Mg3Se2Te (Imm2) by HSE06 => cell volume V 343.7 Å³, number of formula units Z 2
ZnCdVN3 (Cm) by SevenNet-0+D3(BJ) (machine-learned potential) => cell volume V (48 atoms) 611.5 Å³
3C-SiC by SCAN+rVV10 => cell volume V 82.31 Å³, number of formula units Z 4
In4P2AsSb (Pmm2) by GFN1-xTB (tight binding) => cell volume V 229.6 Å³, number of formula units Z 1, volume per atom 28.70 Å³
RaCd2P2 (I4/mmm) by PET-MAD-S 1.6 (machine-learned potential) => cell volume V 262.2 Å³, number of atoms in the cell 10
ReAlSi (I4mm) by r2SCAN => cell volume V 80.82 Å³, number of formula units Z 2
YMnSb (Pnma) by PBE => cell volume V (Z = 4) 265.8 Å³
HfVTi2O8 (P422) by PET-OMat-S (machine-learned potential) => cell volume V 121.3 Å³, number of formula units Z 1
Nb4CrSi3 (I4/mcm) by PBE => cell volume V 489.3 Å³, number of atoms in the cell 32
Mg4Zn (I4/m) by r2SCAN => cell volume V 205.7 Å³, number of atoms in the cell 10, volume per atom 20.57 Å³
InSn2Se2Br (P3m1) by r2SCAN+rVV10 => cell volume V 176.4 Å³, number of formula units Z 1
SnPt2S6 (P-31m) by SevenNet-l3i5+D3(BJ) (machine-learned potential) => cell volume V (9 atoms) 177.4 Å³